Computed values

compound, theory, normal stiffness [GPa/nm], shear stiffness [GPa/nm], gap between the layers' outermost nuclei [Å]
stack of two CuInP2Se6 monolayers, r²SCAN+rVV10, 54.2, 16.1, 3.248
bilayer LaSe3, r²SCAN+rVV10, 54.8, 13.3, 3.526
stack of two AgGaP2Se6 monolayers, r²SCAN+rVV10, 45.3, 13.4, 3.29
stack of two LiTa2S4 monolayers, r²SCAN+rVV10, 68.5, 20.2, 2.947